Simulation summary

Crystal, Space group, Theory, Result
BaV2O6·H2O, P212121, BEEF-vdW, unit-cell volume 707.5 Å³; number of formula units Z 4
SnNb2S6, P-3m1, PBE+D3(BJ), unit-cell volume (9 atoms) 177.6 Å³